Calculated properties

We ran r2SCAN on AgCrTeF2 (P4/mmm) and found that its bulk modulus B_0 is 73 GPa.
When Mg₂Y₃ (P4/mmm, No. 123) (under an applied pressure of 4.5 GPa) is calculated with MEAM (force field), the V/N is 26 A^3/atom.
When Ce₂Ni₅Zn₂ (R3̄m, No. 166) is calculated with r2SCAN, the CIELAB lightness L* is 82, the redness (a*) is 1, the yellowness (b*) is 3 and the C* is 3.
When C₂₂H₂₈I₄N₄O₂PtS₂ (P1̄, No. 2) is calculated with HSE06, the computed direct gap E_g^dir is 2.55 eV, the computed band gap with SOC is 2.18 eV and the computed smallest direct gap including spin–orbit coupling (SOC) is 2.37 eV.
When Ti₂NiIrCu₂Al₂ (P4̄m2, No. 115) is calculated with r2SCAN, the resistivity–mean free path product along the worst axis is 15.0 ×10⁻¹⁶ Ω m².
We ran r2SCAN+rVV10 on the PtSi(100)/ScAs(100) interface and found that its work of separation is 1.40 J/m^2, its shortest interfacial contact distance is 2.30 Å and its contact potential difference Φ(PtSi) − Φ(ScAs) is 0.758 eV.
When Rb₂CuAuO₄ (Amm2, No. 38) is calculated with PBEsol, the minimum optical phonon frequency ω_min at the Γ point (imaginary modes negative) is 59.38 cm^-1.
We ran r2SCAN on the (111) surface of TaRh2Pt (P4/mmm) and found that its γ_surf is 2.4 J/m^2.
When CuCoO(AsO₄) (P1̄, No. 2) is calculated with r2SCAN+U+rVV10, the largest atom-resolved magnetic moment is 2.61 μ_B.
We ran r2SCAN+rVV10 on FeHfTe (F4̄3m, No. 216) and found that its net spin moment is 0.0 μB/atom.
When half-Heusler TiPtGe (F-43m) (+1.2% biaxial strain in the (110) plane) is calculated with HSE06, the crystal density is 9.916 g/cm3, the average nearest-neighbor distance is 2.569 Å, the minimum first-shell coordination distance d_min of Ge is 2.571 Å, the distance from Ge to its farthest first-shell neighbor is 2.589 Å and the strain perpendicular to the (110) plane is -1.006 %.
We ran r2SCAN on Fe₂RhPd (P4/mmm, No. 123) and found that its mean atoms-in-molecules (AIM) charge on Fe is 0.65 e, its mean atoms-in-molecules (AIM) charge on Rh is -0.69 e and its mean atoms-in-molecules (AIM) charge on Pd is -0.61 e.